{"compound": "hexagonal Al9Co3Si", "space_group": "No. 194", "method": "r2SCAN", "plasma energy ħω_p along a [eV]": 3.7, "plasma frequency ω_p along c [eV]": 3.2}
{"compound": "orthorhombic InPdCa", "space_group": "No. 62", "method": "r2SCAN", "plasma energy ħω_p along a [eV]": 4.0, "plasma energy ħω_p in the b direction [eV]": 5.2, "plasma frequency ω_p along c [eV]": 3.7}